La₃BiNTe [P2₁/m] was studied in r²SCAN+rVV10, where its interband ε2 (3 eV) equals 7.0 and its interband ε2 (5 eV) equals 8.5. Within r²SCAN+rVV10, Pr₈O₇Br₈ [P4̄m2] is found to have a bulk modulus of 59 GPa. Ca₂CoNi₃As₄ [P4̄m2] was studied in r2SCAN, where its electrons per atom (filled shells, As 4p) equals 4.0 and its band centre from the Fermi level (filled shells, As 4p) equals -4.14 eV. ordered Ga₀.₇₅Al₀.₂₅N [P4̄3m] was studied in r2SCAN, where its field gradient Vzz (Ga) equals 1.09 ×10²¹ V/m², its field gradient's asymmetry (Ga) equals 0.00, its quadrupole coupling size (Ga) equals 4.49 MHz, its highest NQR line (Ga) equals 2.25 MHz, its field gradient Vzz (Al) equals 0.00 ×10²¹ V/m² and its field gradient Vzz (N) equals -1.62 ×10²¹ V/m². a-Zr₀.₆₇W₀.₂₈Al₀.₀₅ was studied in r2SCAN (remark: a learned potential made the glass; some cells are partly ordered; this method failed its lab check), where its total thermal conductivity (600 K) equals 10.8 W/(m K). Within HSE06, LiZrRhGe [F-43m] is found to have a calculated least direct gap of 2.58 eV and a calculated band gap with spin-orbit coupling of 2.07 eV. Within r²SCAN+rVV10 and r²SCAN, BaMg₂Bi₂ [P3̄m1] is found to have a mean longitudinal polar phonon of 19 meV. Sm3MnAlS7 [P63] was studied in r²SCAN and HSE06, where its largest shear thickness coupling k2 equals 9.1 %, its largest clamped film e31f equals 0.79 C/m² and its largest harvesting figure equals 3.5 GPa.